PBEsol+U run on Nb2GaCrO8 (C2/m, no. 12) (remark: doubtful) finished: orientationally averaged effective hole mass (harmonic average) = 3.374 m0
r²SCAN run on MoTa (P2_1/m, no. 11) finished: unscreened Drude plasma energy = 6.21 eV, smallest eigenvalue of the unscreened plasma frequency tensor = 5.56 eV, ħω of the lowest plasmon = 14.93 eV, plasmonic figure of merit −ε′/ε″ at 633 nm = 0.05, solar absorptivity of the opaque material = 36 %, light transmittance τv of a 10 nm layer = 18 %
BEEF-vdW run on Magnéli phase tetratitanium heptoxide finished: spin moment at the Ti site = 0.38 μB
PBE0 run on α-magnesium orthosilicate finished: calculated minimum direct band gap = 7.44 eV; vs observed: band gap = 8.7 eV (forsterite, 300 K, normal-incidence specular reflectance)
r²SCAN+rVV10 run on YAtCl2 (C2/m, no. 12) finished: E above hull = 25 meV atom⁻¹, mass density = 4.36 g/cm³, ΔHf (incl. SOC) = -2.171 eV atom⁻¹
r²SCAN+rVV10 shifted to the HSE06 gap run on TlCsB2Cl8 (R-3, no. 148) finished: direct absorption edge (α = 1 μm⁻¹) = 5.97 eV, calculated optical absorption onset relative to Eg = 0.02 eV, direct absorption edge (α = 10 μm⁻¹) = 6.23 eV, α_dir(589 nm) = 0.00 per μm, maximum theoretical PV efficiency for a 0.5-micrometer-thick absorber (direct absorption only) = 0.0 %
r²SCAN run on Rh5Sc2SiB2 (P4/mbm, no. 127), paired B-on-Si and Si-on-B antisites, charge: 0 finished: swap energy ΔE_swap for two nearby atoms = 2.17 eV
r²SCAN run on InIr3Ca2 (R-3m, no. 166) finished: V/N = 19.2 Å³/atom
r²SCAN run on AlBa4Si3 (Pmm2, no. 25) finished: bulk modulus B = 31 GPa
r²SCAN+SOC run on ordered Mg0.75Zn0.25O (P4/mmm, no. 123), p-type conduction finished: thermopower at 900 K for a doping level of 1e+18 cm⁻³ = 702 uV/K, thermopower at 900 K for a doping level of 1e+19 cm⁻³ = 504 uV/K, thermopower at 900 K for a doping level of 1e+20 cm⁻³ = 306 uV/K, thermopower at 900 K for a doping level of 1e+21 cm⁻³ = 114 uV/K
r²SCAN run on Ca2GeSiN4 (I-4) finished: single-crystal elastic constant C16 = -0.1 GPa
r²SCAN run on In3Pt2NiY3 (P-62m, no. 189) finished: ε″ (interband, 3 eV) = 12, ε″ (interband, 5 eV) = 7.7
r²SCAN run on MoVHf4N4 (Cm, no. 8) finished: N(E) within ~0.2 eV of EF = 0.388 states/eV per atom
r²SCAN+U run on PbFeGe3O7(OH)2·H2O (P21/m) finished: V/N = 10.6 Å³/atom
PBEsol run on Zn2Au2LaLi (C2/m, no. 12) (remark: doubtful: it relaxed to a cell whose proportions differ from the given one's by over 8%) finished: bulk modulus B = 81 GPa
r²SCAN run on NiLaKN2 (Pnma, no. 62) finished: V/N = 20.1 Å³/atom